Crystal, Symmetry, Case, Theory, Remark, Result
SrMgPd2Ga2, No. 164, -, DFT (r2SCAN), -, magnitude of CQ(Mg) 6.34 MHz; highest nuclear quadrupole resonance frequency of magnesium 1.90 MHz; principal component of the electric field gradient at the palladium site 2.57 ×10²¹ V/m²; η of the EFG at Pd 0.00; magnitude of CQ(Pd) 41.1 MHz; highest nuclear quadrupole resonance frequency of palladium 12.3 MHz
Fe2Co3, R-3m, "(10-11) surface, 8.5 Å film", BEEF-vdW, not the ground state, magnetization M 2.05 μ_B/atom